With DFT (PBE), we obtain for orthorhombic KNaTaNbO₆ [Pmmm, no. 47] a unit cell volume of 128.5 Å³, a number of formula units Z of 1 and a volume per atom of 12.85 Å³.

Calculations on cubic ordered Na₀.₂₅Li₀.₇₅H [Pm-3m, no. 221] with PET-OMAD-S (machine-learned potential) yield a unit cell volume of 77.26 Å³ and a number of atoms in the cell of 8.

Calculations on tetragonal SrPd₂GaP [I4mm, no. 107] with DFT (PBEsol) yield a unit cell volume of 183.8 Å³ and a number of atoms in the cell of 10.

With r2SCAN+rVV10, we obtain for hexagonal Ti₃Co₂Al₃ [P-62m, no. 189] a unit cell volume of 115.0 Å³, a number of formula units Z of 1 and a volume per atom of 14.38 Å³.

Calculations on cubic Ti₂TaSn [Fm-3m, no. 225] with LAK yield a unit cell volume (Z = 4) of 294.9 Å³.

With DFT-LDA, we obtain for tetragonal Zn₃Ir [I4/mmm, no. 139] a unit cell volume (Z = 2) of 105.0 Å³.

With vdW-DF3-opt2, we obtain for HfSnPtTe6 [P3m1] a unit cell volume (9 atoms) of 263.5 Å³ and a volume per atom of 29.27 Å³.

Calculations on Co5Si [Cmmm] with BEEF-vdW yield a unit cell volume (12 atoms) of 130.6 Å³ and a volume per atom of 10.88 Å³.

Calculations on orthorhombic Rb₅ClI₄ [Immm, no. 71] with r2SCAN meta-GGA yield a unit cell volume of 953.8 Å³ and a number of formula units Z of 2.

Calculations on orthorhombic Rb₃TaSe₂Po₂ [Fmm2, no. 42] with HSE06 hybrid DFT yield a unit cell volume of 1366 Å³ and a number of formula units Z of 4.

With SevenNet-0 (machine-learned potential), we obtain for ZnAl2O4 spinel [Fd-3m] a unit cell volume (56 atoms) of 546.9 Å³.

Calculations on CuS2 [Pa-3] with DFT (PBEsol) yield a unit cell volume (12 atoms) of 187.1 Å³.

Calculations on trigonal FePdIrO₆ [P-31c, no. 163] with r2SCAN+U yield a unit cell volume (18 atoms) of 187.9 Å³.

Calculations on monoclinic PbHg₂ZnSe₄ [Pm, no. 6] with r2SCAN meta-GGA yield a unit cell volume (Z = 1) of 238.5 Å³.

Calculations on orthorhombic K₂Pd₃Te₄ [Fmmm, no. 69] with r2SCAN+rVV10 yield a unit cell volume (Z = 4) of 1051 Å³.

With DFT (PBE), we obtain for tetragonal ordered BaZr₀.₅Ti₀.₅O₃ [P4/mmm, no. 123] a unit cell volume (10 atoms) of 140.9 Å³.

Calculations on trigonal InAl₂BN₄ [P3m1, no. 156] with PET-OMat-S (machine-learned potential) yield a unit cell volume (Z = 1) of 85.92 Å³.

With DFT (PBEsol), we obtain for rhombohedral ordered Cd₀.₅Zn₀.₅S₀.₇₅Se₀.₂₅ [R3m, no. 160] a unit cell volume (hexagonal axes) of 1089 Å³, a number of atoms in the cell of 48 and a volume per atom of 22.69 Å³.

With PET-MAD-S 1.6 (machine-learned potential), we obtain for tetragonal TiMoRu₂ [P4/mmm, no. 123] a unit cell volume (4 atoms) of 58.41 Å³.

Calculations on Sc3Zr4Hg4B12 [P-3m1] with r2SCAN meta-GGA yield a unit cell volume (Z = 1) of 294.9 Å³.

With r2SCAN meta-GGA, we obtain for orthorhombic Zr₂Ge₂As [Amm2, no. 38] a unit cell volume (Z = 4) of 384.2 Å³.

With PET-OMAD-S (machine-learned potential), we obtain for Ag6Cu [R-3] a unit cell volume (hexagonal axes, 21 atoms) of 334.3 Å³ and a volume per atom of 15.92 Å³.

With DFT (PBEsol), we obtain for Th2Al2C3 [Pnnm] a unit cell volume of 215.5 Å³ and a number of atoms in the cell of 14.

With r2SCAN meta-GGA, we obtain for trigonal Li₅BaF₇ [P31c, no. 159] a unit cell volume (26 atoms) of 285.2 Å³ and a volume per atom of 10.97 Å³.

With r2SCAN meta-GGA, we obtain for monoclinic ordered NiSi₀.₂₅Ge₀.₇₅ [Pm, no. 6] a unit cell volume of 103.5 Å³ and a number of atoms in the cell of 8.

Calculations on Ta4Pt [C2/m] with SG4 yield a unit cell volume (Z = 2) of 170.0 Å³ and a volume per atom of 17.00 Å³.

With r2SCAN meta-GGA, we obtain for monoclinic KSi₂O₄(OH) [C2/m, no. 12] a unit cell volume (Z = 8) of 987.8 Å³.

With DFT-LDA, we obtain for orthorhombic Mg₂SnSe₄ [Cmc2₁, no. 36] a unit cell volume of 647.6 Å³ and a number of atoms in the cell of 28.

With DFT (PBEsol), we obtain for KNbO3 [Amm2] a unit cell volume of 128.3 Å³ and a number of formula units Z of 2.

Calculations on orthorhombic Sc₂TiTe₄ [Cmmm, no. 65] with PET-OMat-S (machine-learned potential) yield a unit cell volume (14 atoms) of 390.4 Å³ and a volume per atom of 27.88 Å³.

Calculations on orthorhombic ScFe₃Si₂ [Pmmn, no. 59] with r2SCAN meta-GGA yield a unit cell volume (36 atoms) of 486.4 Å³.

With r2SCAN meta-GGA, we obtain for monoclinic Ga₃As₂Sb [Cm, no. 8] a unit cell volume of 594.4 Å³ and a number of atoms in the cell of 24.